Calculated properties

r²SCAN run on triclinic Cu2Mg7O9 (P-1) finished: cell volume (Z = 1) = 168.8 Å³, volume per atom = 9.380 Å³
r2SCAN+rVV10 run on antifluorite Li2Te finished: cell volume = 272.2 Å³, number of formula units Z = 4